DFT results

With DFT (r2SCAN), we obtain for Zr2CuAl5 (Pbam) a cell volume V of 265.0 Å³, a number of atoms in the cell of 16 and a volume per atom of 16.56 Å³.
Calculations on fluorite-type CoSi₂ with DFT (PBEsol) yield a cell volume V of 149.9 Å³ and a number of atoms in the cell of 12.
Calculations on trigonal CdZn₇S₆Se₂ (#156) with DFT (PBEsol) yield a cell volume V of 330.7 Å³ and a number of atoms in the cell of 16.
With DFT (PBEsol), we obtain for hexagonal Sc₃ZnGa₃Ge₂ (#189) a cell volume V (9 atoms) of 154.7 Å³ and a volume per atom of 17.19 Å³.
With DFT (PBE), we obtain for tetragonal RuPd (#123) a cell volume V of 28.99 Å³ and a number of atoms in the cell of 2.
With r2SCAN+rVV10, we obtain for PdPt2Co3O6 (C2/m) a cell volume V of 244.5 Å³ and a number of atoms in the cell of 24.
With DFT (PBEsol), we obtain for rhombohedral Ru₅CoNi (#160) a cell volume V (hexagonal axes) of 266.5 Å³, a number of formula units Z of 3 and a volume per atom of 12.69 Å³.
Calculations on TiIrSi (Pnma) with PET-OMAD-S (machine-learned potential) yield a cell volume V (Z = 4) of 171.3 Å³.
Calculations on As2S3 (P-1) with HSE06+D3 yield a cell volume V of 514.4 Å³ and a number of atoms in the cell of 20.
With DFT (r2SCAN), we obtain for orthorhombic Sc₆Ru₄Ir (#44) a cell volume V (Z = 2) of 389.3 Å³.
With DFT (r2SCAN), we obtain for hexagonal NaPbSb (#186) a cell volume V of 195.3 Å³, a number of formula units Z of 2 and a volume per atom of 32.55 Å³.
With r2SCAN+rVV10, we obtain for RbGdMnSe3 (Cmcm) a cell volume V (Z = 4) of 695.8 Å³.
With DFT (PBEsol), we obtain for monoclinic CdSn₅Te₆ (#12) a cell volume V (24 atoms) of 729.5 Å³ and a volume per atom of 30.39 Å³.
Calculations on tetragonal WPt₈ (#139) with DFT (r2SCAN) yield a cell volume V (18 atoms) of 274.9 Å³.
With PET-MAD-S 1.6 (machine-learned potential), we obtain for monoclinic AgAlW₂O₈ (#13) a cell volume V of 275.9 Å³ and a number of formula units Z of 2.
Calculations on triclinic C₁₀H₅FN₂ (#2) with r2SCAN+rVV10 yield a cell volume V of 390.6 Å³ and a number of atoms in the cell of 36.
Calculations on monoclinic Na₂SnGeF₄Br₂ (#6) with DFT (r2SCAN) yield a cell volume V of 198.7 Å³ and a number of atoms in the cell of 10.
With DFT (r2SCAN), we obtain for orthorhombic IrGe (#62) a cell volume V (8 atoms) of 125.3 Å³.
With HSEsol+SOC, we obtain for monoclinic Ta₁₀MoW (#12) a cell volume V of 414.4 Å³ and a number of formula units Z of 2.
Calculations on trigonal Ba₃O₂S (#164) with DFT (r2SCAN) yield a cell volume V of 148.2 Å³ and a number of atoms in the cell of 6.
With DFT (LDA), we obtain for orthorhombic AgCd₂GaSe₂S₂ (#42) a cell volume V of 765.7 Å³ and a number of atoms in the cell of 32.
With DFT (PBEsol), we obtain for hexagonal HgCdS₂ (#186) a cell volume V of 201.3 Å³, a number of formula units Z of 2 and a volume per atom of 25.17 Å³.
Calculations on trigonal CoAg₃Cu₂Sn₆ (#164) with PET-OMat-S (machine-learned potential) yield a cell volume V (Z = 1) of 254.4 Å³.
With MACE-MPA-0 (machine-learned potential), we obtain for cubic LuFe₂ (#227) a cell volume V of 370.2 Å³ and a number of atoms in the cell of 24.
Calculations on monoclinic V₃O₄F₂ (#7) with r2SCAN+U yield a cell volume V (18 atoms) of 190.3 Å³.
Calculations on cubic AlVO₄ (#216) with OFR2 yield a cell volume V (24 atoms) of 504.8 Å³ and a volume per atom of 21.04 Å³.
Calculations on Fe2Tl (Cmmm) with DFT (PBEsol) (remark: not the ground state) yield a cell volume V (6 atoms) of 88.78 Å³.
Calculations on Sm2Cu2Cd (P4/mbm) with DFT (r2SCAN) yield a cell volume V (10 atoms) of 218.8 Å³ and a volume per atom of 21.88 Å³.
Calculations on TlCuHfSe3 (Cmcm) with DFT (r2SCAN) yield a cell volume V of 573.6 Å³ and a number of formula units Z of 4.
Calculations on tetragonal NaPaPd₆ (#123) with DFT (r2SCAN) yield a cell volume V (Z = 1) of 132.5 Å³.
Calculations on tetragonal Sr₂Pd₃Sn₄Bi (#115) with DFT (r2SCAN) yield a cell volume V of 252.2 Å³ and a number of formula units Z of 1.
With DFT (r2SCAN), we obtain for spinel Sn₃N₄ (#227) a cell volume V of 738.1 Å³ and a number of formula units Z of 8.